Cu₄Mo₅O₁₇ (P-1, No. 2), free carriers (electrons) by HSE06 with spin–orbit coupling (remark: The electrons are so heavy that they may hop rather than move in bands, which the calculation assumes) -> maximum S²σ/τ at 300 K 4.3 ×10¹⁰ W/(m K² s), maximum S²σ/τ at 600 K 5.0 ×10¹⁰ W/(m K² s), maximum S²σ/τ at 900 K 5.7 ×10¹⁰ W/(m K² s)
perchlorate of potash (Pnma, No. 62), hole carriers by HSE06 with spin–orbit coupling (remark: The holes are so heavy that they may hop rather than move in bands, which the calculation assumes) -> maximum S²σ/τ at 600 K 9.1 ×10¹⁰ W/(m K² s)
weberite-type Na₂Te₂O₇, free carriers (electrons) by HSE06 with spin–orbit coupling -> maximum S²σ/τ at 300 K 2.8 ×10¹⁰ W/(m K² s), maximum S²σ/τ at 600 K 7.6 ×10¹⁰ W/(m K² s), maximum S²σ/τ at 900 K 14 ×10¹⁰ W/(m K² s)
NaDyS₂ (R-3m, No. 166), hole carriers by HSE06 -> maximum S²σ/τ at 300 K 19 ×10¹⁰ W/(m K² s), maximum S²σ/τ at 600 K 46 ×10¹⁰ W/(m K² s), maximum S²σ/τ at 900 K 70 ×10¹⁰ W/(m K² s)
lithium metahafnate (C2/c, No. 15), free carriers (electrons) by HSE06 with spin–orbit coupling -> maximum S²σ/τ at 300 K 9.7 ×10¹⁰ W/(m K² s), maximum S²σ/τ at 600 K 28 ×10¹⁰ W/(m K² s), maximum S²σ/τ at 900 K 47 ×10¹⁰ W/(m K² s)
chalcopyrite Ga₀.₅Al₀.₅As, free carriers (electrons) by HSE06 with spin–orbit coupling -> max. power factor/τ (Seebeck magnitude ≥ 100 μV/K, T = 300 K) 12 ×10¹⁰ W/(m K² s), max. power factor/τ (Seebeck magnitude ≥ 100 μV/K, T = 600 K) 61 ×10¹⁰ W/(m K² s)
Zn₄B₆O₁₂S (I-43m, No. 217), hole carriers by r2SCAN with spin–orbit coupling (remark: The holes are so heavy that they may hop rather than move in bands, which the calculation assumes) -> maximum S²σ/τ at 300 K 23 ×10¹⁰ W/(m K² s), maximum S²σ/τ at 600 K 25 ×10¹⁰ W/(m K² s), maximum S²σ/τ at 900 K 26 ×10¹⁰ W/(m K² s)
Ag₂ZnSnTe₃S (Cm, No. 8), hole carriers by HSE06 with spin–orbit coupling -> maximum S²σ/τ at 300 K 12 ×10¹⁰ W/(m K² s), maximum S²σ/τ at 600 K 31 ×10¹⁰ W/(m K² s), maximum S²σ/τ at 900 K 48 ×10¹⁰ W/(m K² s)
SrAgScS3 (P21/m), electrons by r2SCAN with spin–orbit coupling (remark: The undoped crystal's own electrons and holes change the coefficient by 10 μV/K or more up to 10¹⁸ per cm³ at 900 K, and the second set's often at heavier doping and lower temperature too. Those values hang on the gap, and on giving electrons and holes the same relaxation time. r2SCAN usually makes a gap too narrow. HSE06 gives these bands a gap of 1.61 eV) -> maximum S²σ/τ at 300 K 4.3 ×10¹⁰ W/(m K² s), maximum S²σ/τ at 600 K 11 ×10¹⁰ W/(m K² s), maximum S²σ/τ at 900 K 17 ×10¹⁰ W/(m K² s)
YCuMgSe₃ (P2₁/m, No. 11), free carriers (electrons) by HSE06 with spin–orbit coupling -> max. power factor/τ (Seebeck magnitude ≥ 100 μV/K, T = 900 K) 16 ×10¹⁰ W/(m K² s)
CaSi7N10 (Pc), electrons by r2SCAN with spin–orbit coupling -> maximum S²σ/τ at 300 K 3.0 ×10¹⁰ W/(m K² s), maximum S²σ/τ at 600 K 7.7 ×10¹⁰ W/(m K² s), maximum S²σ/τ at 900 K 12 ×10¹⁰ W/(m K² s)
Sc₂OSe₂ (C2/m, No. 12), hole carriers by r2SCAN with spin–orbit coupling -> maximum S²σ/τ at 300 K 7.3 ×10¹⁰ W/(m K² s), maximum S²σ/τ at 600 K 22 ×10¹⁰ W/(m K² s), maximum S²σ/τ at 900 K 38 ×10¹⁰ W/(m K² s)